Computed values

compound & symmetry & case & method & result \\
\hline
nickel bismuth antimonide Ni₆BiSb & Cmmm, orthorhombic & - & PBEsol+DMFT & electronic heat capacity coefficient γ 24.232 mJ/(mol K²) \\
Ba-La-Ag compound Ba₃LaAg₄ & Pm, monoclinic & - & r2SCAN meta-GGA & energy above hull 37 meV/atom; cohesive energy 2.92 eV/atom; states at Fermi level 0.87 per eV per atom; unenhanced Sommerfeld coefficient 16.48 mJ/(mol K²); density 6.01 g/cm³ \\
ytterbium rhodium arsenide YbRh₆As₄ & P-6m2, hexagonal & - & r2SCAN meta-GGA & energy above hull 0.0 meV/atom; cohesive energy 4.93 eV/atom; states at Fermi level 0.74 per eV per atom; unenhanced Sommerfeld coefficient 19.2 mJ/(mol K²); density 10.63 g/cm³; formation energy with spin-orbit coupling -0.730 eV/atom \\
cesium manganese hydride Cs₃MnH₅ & I4/mcm, tetragonal & - & r2SCAN meta-GGA & vibrational entropy (50 K) 68.4 J/(mol K); vibrational entropy (100 K) 130.5 J/(mol K); vibrational entropy (200 K) 212.4 J/(mol K); vibrational entropy (298 K) 271.8 J/(mol K); vibrational entropy (600 K) 397.8 J/(mol K); vibrational entropy (1000 K) 502.2 J/(mol K) \\
iron rhodium selenide FeRh₂Se₄ & C2/m, monoclinic & - & r2SCAN meta-GGA & vibrational entropy (50 K) 22.4 J/(mol K); vibrational entropy (100 K) 78.4 J/(mol K); vibrational entropy (200 K) 173.6 J/(mol K); vibrational entropy (298 K) 237.3 J/(mol K); vibrational entropy (600 K) 355.6 J/(mol K); vibrational entropy (1000 K) 444.5 J/(mol K) \\
MgFe3P2 & C2/m & - & r2SCAN meta-GGA & energy above hull 83 meV/atom; cohesive energy 4.11 eV/atom; states at Fermi level 0.35 per eV per atom; unenhanced Sommerfeld coefficient 4.98 mJ/(mol K²); density 5.42 g/cm³ \\
Sr2InGa & P4/mmm & - & r2SCAN meta-GGA & energy above hull 78 meV/atom; cohesive energy 2.66 eV/atom; states at Fermi level 0.22 per eV per atom; unenhanced Sommerfeld coefficient 2.04 mJ/(mol K²); density 4.70 g/cm³ \\
Pd-Ni compound PdNi₄ & - & slab cut parallel to the (110) plane, slab thickness ca. 8 Å, Miller indices {210} in the underlying cubic lattice, Pt substitution at the outermost Ni positions & PBEsol+DMFT & electronic heat capacity coefficient γ 81.10 mJ/(mol K²) \\
CrNiRh2 & P4/mmm & - & r2SCAN meta-GGA & energy above hull 28 meV/atom; cohesive energy 4.84 eV/atom; states at Fermi level 0.96 per eV per atom; unenhanced Sommerfeld coefficient 9.08 mJ/(mol K²); density 10.22 g/cm³ \\
strontium chromium fluoride SrCr₂F₆ & C2/m, monoclinic & - & r2SCAN+U & isochoric heat capacity (50 K) 50.4 J/(mol K); isochoric heat capacity (100 K) 108.9 J/(mol K); isochoric heat capacity (200 K) 171.0 J/(mol K); isochoric heat capacity (298 K) 196.2 J/(mol K); isochoric heat capacity (600 K) 216.9 J/(mol K); isochoric heat capacity (1000 K) 221.4 J/(mol K) \\
Zr-Ni-Zn-Al compound ZrNiZnAl & F-43m, cubic & - & r2SCAN meta-GGA & energy above hull 95 meV/atom; cohesive energy 4.32 eV/atom; states at Fermi level 0.37 per eV per atom; unenhanced Sommerfeld coefficient 3.44 mJ/(mol K²); density 6.70 g/cm³ \\
CoAuAgSn2 & P3m1 & - & PBEsol+DMFT & electronic heat capacity coefficient γ 8.200 mJ/(mol K²) \\